- Pb2HfNbO6 in I4mm: PBEsol ΔE_f -2.28 eV atom⁻¹
- Nb₂NiAl₃ in P6₃/mmc: HSE06 (remark: doubtful: it includes the strain energy of another functional's geometry) ΔE_f -0.60 eV atom⁻¹
- LiSc2NbO6 in R3: RPA@r2SCAN ΔE_f -3.25 eV atom⁻¹
- Co3NbO8 in P1: r2SCAN+U ΔE_f -1.47 eV atom⁻¹
- HoAl₃ in Pm3̄m: r2SCAN ΔE_f -0.46 eV atom⁻¹
- Ba₂V₄Te₃O₁₈ in C2/c: r2SCANh ΔE_f -2.26 eV atom⁻¹
- BiSb₃S₂Te₄ in R3m: rVV10 ΔE_f -0.20 eV atom⁻¹
- C₁₂H₁₃NO₃S in P2₁: r2SCAN+rVV10 ΔE_f -0.24 eV atom⁻¹
- C₂H₈N₅O₃P in P2₁/c: r2SCAN+rVV10 ΔE_f -0.63 eV atom⁻¹
- orthorhombic SrCuO₂: SevenNet-0 (machine-learned potential) ΔE_f -1.65 eV atom⁻¹
- Ru₀.₅Mn₀.₅Si in P2₁3, chemically disordered alloy: r2SCAN ΔE_f -0.50 eV atom⁻¹
- Li4Co3V(PO4)4 in Pm: r2SCAN+U ΔE_f -2.35 eV atom⁻¹
- NaCd₂InSe₄ in I4̄2m: PBEsol ΔE_f -0.66 eV atom⁻¹
- La₁₇YBi₆O₃₆ in P1: r2SCANh ΔE_f -3.06 eV atom⁻¹
- Au₁₂InSn₂ in I4/m: PBEsol ΔE_f -0.08 eV atom⁻¹
- La₅Ge₄ in Pnma: r2SCAN+rVV10 ΔE_f -0.96 eV atom⁻¹